Simulation summary

With DFT-PBEsol, we obtain for gallium aluminum nitride (GaAlN2) (R-3m, #166) a unit cell dimension a of 2.924 Å, a c lattice constant of 28.68 Å, a volumetric mass density of 5.852 g/cm^3 and an average distance from each atom to its closest neighbor of 2.058 Å.
With PET-OMAD-S (machine-learned potential), we obtain for strontium gallium tin hydride (SrGaSnH) (P3m1, #156) a compression modulus of 42 GPa.
With DFT-r2SCAN, we obtain for ZnTiN2 (Pna21) a volumetric mass density of 4.90 g/cm^3 and a crystal binding energy relative to isolated atoms of 5.00 eV atom⁻¹.
With Boltzmann equation in PET-MAD (on a structure that the potential relaxed and DFT didn't), we obtain for KNa3S4 (P-3m1) (temperature: 300) a phonon mean free path at which the normalized cumulative κL reaches 0.5 (BTE with an MLFF, T = 300 K) of 7.1 nm.
With DFT-r2SCAN, we obtain for uranium rhodium carbide (U2RhC2) (I4/mmm, #139) a net magnetic moment μ of 0.54 μB/atom.
Calculations on tantalum rhenium sulfide (Ta3ReS6) (Pm, #6) with DFT-r2SCAN yield a volumetric mass density of 8.80 g/cm^3, an energy relative to competing phases of 116 meV atom⁻¹, a crystal binding energy relative to isolated atoms of 5.91 eV atom⁻¹ and a density of states at the Fermi energy of 0.29 per eV per atom.
With DFT-PBEsol, we obtain for YPb3S4 (Pm-3m) (remark: doubtful) an electronic DOS in a window of about ±0.4 eV centered on the Fermi energy of 0.391 states/eV per atom.
With vdW-DF-cx, we obtain for an atomically thin sheet of 2H-MoTe2 (1 layer thick) a cleavage energy Ecl of 0.40 J/m^2.
With revPBE, we obtain for Ru4CuNi (P-3m1) (1 + 1 superlattice) (remark: doubtful: it includes the strain energy of another functional's geometry) a formation energy from the elements of 0.20 eV atom⁻¹.
Calculations on Bi2InTe3Cl3 (R3, #146) with DFT-HSE06 yield a calculated minimum vertical gap between the valence and conduction bands of 2.45 eV and a calculated fundamental gap including spin–orbit effects of 1.48 eV.
With VASP (PBEsol with hybrid band edges), we obtain for gallium-doped GeO2 with a dopant concentration of 10^18 cm⁻³, annealed at 1300 °C after growth at 1300 °C, an anion share of 0.9 and a hydrogen partial pressure of 10^0 bar (remark: hydrogen from H2 or its compound with the anion, whichever gives it the lower chemical potential) an acceptor level measured from the valence-band edge of 0.178 eV.
With DFT-PBE, we obtain for hexagonal WN (P-6m2, #187) (fixed WC cell) an electronic DOS in a window of about ±0.2 eV centered on the Fermi energy of 0.500 states/eV per atom and an average Fermi velocity of 7.059 10⁵ m/s.